crystal, symmetry, system, theory, result, experiment
Co₃Cr₄(PO₄)₆, P1̄, "(001) surface, outermost layer O, subsurface Cr, O and P, from the bulk band edges", HSE, surface electron affinity 3.37 eV, -
Sc7Au2Te2, Imm2, -, r²SCAN, reflectance (450 nm) 35 %; reflectance (550 nm) 42 %; reflectance (633 nm) 47 %; reflectance (650 nm) 48 %, -
V2O5, P21/m, -, r2SCAN+D4, density 3.49 g/cm³; energy above competing phases 50 meV/atom, "V2O5 (orthorhombic, Pmmn): density 3.35 g/cm³"
CrRh₃, Pm3̄m, -, r²SCAN, mean on site force constant (Cr) 131 N/m; mean on site force constant (Rh) 187 N/m, -
Mn₂Pd₅Au₅, C2/m, -, r²SCAN, nearest neighbours (Mn–Pd) 2.76 Å; nearest neighbours (Pd–Au) 2.77 Å; nearest neighbours (Au–Au) 2.81 Å, -
TlSr₂OsO₆, P1, 189Os Mössbauer spectrum, r²SCAN, mean isomer shift against a source of ¹⁸⁹Ir -1.71 mm/s, -
CaPdAl₆, P4/mmm, -0.8% equibiaxial strain in (001), HISS, "density of states within about 0.2 eV of the Fermi level 0.244 states/eV per atom; energy relative to the unstrained cell 1.333 meV/atom; mean in-plane stress, positive in tension -1.072 GPa", -
Pd₃PtAu₂, P4/mmm, -, HSE, calculated band gap 0.00 eV, -